V<sub>5</sub>Mn<sub>4</sub>Fe (P4/mmm)
functional: r2SCAN
lightness (L*): 75
redness (a*): 2
colour coordinate b*: -1
metric chroma C*<sub>ab</sub>: 2

Mg2Cu2In (P4/mbm)
functional: r2SCAN
lightness (L*): 94
redness (a*): -1
colour coordinate b*: 3
metric chroma C*<sub>ab</sub>: 3

Ca<sub>2</sub>Ru<sub>12</sub>P<sub>7</sub> (P-6)
functional: r2SCAN
lightness (L*): 78
redness (a*): 1
colour coordinate b*: 3
metric chroma C*<sub>ab</sub>: 3

ScGa<sub>3</sub>Al<sub>2</sub> (Cmmm)
functional: r2SCAN
lightness (L*): 88
redness (a*): -1
colour coordinate b*: 1
metric chroma C*<sub>ab</sub>: 1

Mg<sub>4</sub>AuSn<sub>3</sub> (P4/mmm)
functional: r2SCAN
lightness (L*): 91
redness (a*): 3
colour coordinate b*: 1
metric chroma C*<sub>ab</sub>: 3

NbCuGe<sub>2</sub> (P4/nmm)
functional: r2SCAN
lightness (L*): 79
redness (a*): 0.00
colour coordinate b*: 1
metric chroma C*<sub>ab</sub>: 1

Sc4VRu5 (P4/mmm)
functional: r2SCAN
lightness (L*): 78
redness (a*): -1
colour coordinate b*: 1
metric chroma C*<sub>ab</sub>: 2

RuSe<sub>2</sub> (ruthenium diselenide) (C2/m)
functional: r2SCAN+rVV10
lightness (L*): 74
redness (a*): -2
colour coordinate b*: 0.00
metric chroma C*<sub>ab</sub>: 2

YRuAl<sub>4</sub> (Pmma)
functional: r2SCAN
lightness (L*): 78
redness (a*): 1
colour coordinate b*: 7
metric chroma C*<sub>ab</sub>: 7

Nb<sub>4</sub>SnC<sub>2</sub>Bi (P-6m2)
functional: r2SCAN
lightness (L*): 78
redness (a*): -2
colour coordinate b*: 4
metric chroma C*<sub>ab</sub>: 5

La<sub>8</sub>As<sub>3</sub>PS<sub>4</sub> (R-3m)
functional: r2SCAN+rVV10
lightness (L*): 55
redness (a*): -9
colour coordinate b*: -8
metric chroma C*<sub>ab</sub>: 12

Ag<sub>5</sub>Al (P-62m)
functional: r2SCAN
lightness (L*): 93
redness (a*): 1
colour coordinate b*: 4
metric chroma C*<sub>ab</sub>: 4

fct CoPt
functional: r2SCAN
lightness (L*): 84
redness (a*): -1
colour coordinate b*: 0.00
metric chroma C*<sub>ab</sub>: 1

SrCa<sub>2</sub>Ga<sub>2</sub>Si<sub>2</sub> (Immm)
functional: r2SCAN
lightness (L*): 71
redness (a*): -1
colour coordinate b*: 0.00
metric chroma C*<sub>ab</sub>: 2

Zr<sub>5</sub>AlPb<sub>3</sub> (P6<sub>3</sub>/mcm)
functional: r2SCAN
lightness (L*): 76
redness (a*): 1
colour coordinate b*: 5
metric chroma C*<sub>ab</sub>: 5

V<sub>6</sub>MoAl (Pm-3)
functional: r2SCAN
lightness (L*): 83
redness (a*): 2
colour coordinate b*: 4
metric chroma C*<sub>ab</sub>: 4

VRhIrGa (I-4m2)
functional: r2SCAN
lightness (L*): 81
redness (a*): -1
colour coordinate b*: -4
metric chroma C*<sub>ab</sub>: 4

Ti<sub>2</sub>WRh<sub>9</sub> (R3m)
functional: r2SCAN
lightness (L*): 84
redness (a*): -1
colour coordinate b*: -6
metric chroma C*<sub>ab</sub>: 6

ScPd<sub>2</sub>Au<sub>8</sub> (C2/m)
functional: r2SCAN
lightness (L*): 81
redness (a*): 0.00
colour coordinate b*: 2
metric chroma C*<sub>ab</sub>: 2

NdAuSb<sub>2</sub> (P4/nmm)
functional: r2SCAN+rVV10
lightness (L*): 79
redness (a*): -1
colour coordinate b*: -1
metric chroma C*<sub>ab</sub>: 1

Sc<sub>2</sub>AuZn (Pmmn)
functional: r2SCAN
lightness (L*): 71
redness (a*): 3
colour coordinate b*: 0.00
metric chroma C*<sub>ab</sub>: 3

Pd<sub>5</sub>Cu<sub>4</sub>Ga (P4/mmm)
functional: r2SCAN
lightness (L*): 82
redness (a*): 1
colour coordinate b*: 6
metric chroma C*<sub>ab</sub>: 6

PtAsS<sub>4</sub> (C2/m)
functional: r2SCAN+rVV10
lightness (L*): 67
redness (a*): -4
colour coordinate b*: -7
metric chroma C*<sub>ab</sub>: 8

ScRuRhAl (F-43m)
functional: r2SCAN
lightness (L*): 73
redness (a*): 5
colour coordinate b*: 11
metric chroma C*<sub>ab</sub>: 12